First-principles data

* HfCr4C5 [R-3m]: PBEsol cell volume V (hexagonal axes, 30 atoms) 271.1 Å³
* Ti2N2O [Cmc21]: PBEsol volume of the unit cell (20 atoms) 324.7 Å³
* monoclinic niobium(IV) telluride: PBEsol unit cell volume 451.3 Å³, number of formula units Z 6
* HfZr2TiO8 [Cm]: SevenNet-0 (machine-learned potential) volume of the unit cell 335.2 Å³, number of formula units Z 2
* C16H12Se2 [P21]: r2SCAN+D3(BJ) volume of the unit cell (Z = 2) 645.0 Å³, volume per atom 10.75 Å³
* Rb2UBr6 [Fm-3m]: r2SCAN cell volume 1343 Å³, number of formula units Z 4
* orthopyroxene-type cobalt(II) metasilicate: HSE06 unit cell volume 861.6 Å³, number of atoms in the cell 80, volume per atom 10.77 Å³
* Na2(OH)I [C2/m]: PBE unit cell volume 1077 Å³, number of atoms in the cell 40
* Mg4Te3O [P-43m]: r2SCAN+rVV10 volume of the unit cell 208.1 Å³, number of formula units Z 1, volume per atom 26.01 Å³
* Al3O3N [R-3m]: r2SCAN unit cell volume (hexagonal axes, Z = 6) 381.4 Å³
* LiY2CuTe4 [R3m]: r2SCAN volume of the unit cell (hexagonal axes, 24 atoms) 687.6 Å³
* Ca3STe2 [P63/mmc]: PBEsol conventional cell volume 339.0 Å³, number of formula units Z 2
* ordered Ba0.5Sr0.5TiO3 [P4/mmm]: PBE cell volume V (10 atoms) 126.8 Å³, volume per atom 12.68 Å³
* half-Heusler TiNiGe [F-43m]: r2SCAN+rVV10 volume of the conventional unit cell 175.8 Å³, number of atoms in the cell 12
* Tl2SnAs2O6 [P-3m1]: r2SCAN+rVV10 cell volume 182.5 Å³, number of formula units Z 1
* Ga16AsN15 [Im-3m]: r2SCANh volume of the conventional unit cell 630.4 Å³, number of formula units Z 2
* Fe6Si2P [P-62m]: r2SCAN volume of the conventional unit cell 101.7 Å³, number of atoms in the cell 9, volume per atom 11.30 Å³
* MoPt2-type VPt2 [Immm]: PBEsol cell volume V 84.99 Å³, number of atoms in the cell 6, volume per atom 14.17 Å³
* hcp metallic lithium [P63/mmc]: HSE06 unit-cell volume 41.02 Å³, number of atoms in the cell 2, volume per atom 20.51 Å³
* Al3GaSnSb2Te [Cm]: PBEsol0+SOC unit cell volume 463.2 Å³, number of atoms in the cell 16
* BeAl2SnAs4 [Pmn21]: r2SCAN+rVV10 volume of the unit cell 357.9 Å³, number of atoms in the cell 16
* Hf2Al3 [Fdd2]: PBEsol unit cell volume 712.5 Å³, number of formula units Z 8
* HfSnPtSe6 [Cm]: r2SCAN+D3(BJ) unit cell volume (18 atoms) 438.4 Å³, volume per atom 24.36 Å³
* Ag2Ge13O24 [P21/c]: PBEsol unit cell volume 818.2 Å³, number of atoms in the cell 78
* Cr2SiO5 [I41/amd]: r2SCAN conventional cell volume 345.0 Å³, number of formula units Z 4
* Mg2ZnWO6 [R3]: r2SCANh conventional cell volume (hexagonal axes) 316.5 Å³, number of formula units Z 3, volume per atom 10.55 Å³
* Ti3NbLi4 [Im-3m]: SevenNet-0 (machine-learned potential) volume of the unit cell (16 atoms) 227.9 Å³
* Pd2ZrSi2 [I4/mmm]: PBEsol volume of the conventional unit cell 155.4 Å³, number of atoms in the cell 10
* NbHf5C6 [P-3m1]: PBEsol unit cell volume (12 atoms) 144.0 Å³
* AlB2-type lutetium diboride [P6/mmm]: PBE unit-cell volume 33.52 Å³, number of formula units Z 1
* Mg2HfZn3 [P4/mmm]: r2SCAN unit cell volume 103.8 Å³, number of atoms in the cell 6
* titania (TiO2) [P3221]: SevenNet-l3i5 (machine-learned potential) unit-cell volume 181.8 Å³, number of atoms in the cell 9, volume per atom 20.20 Å³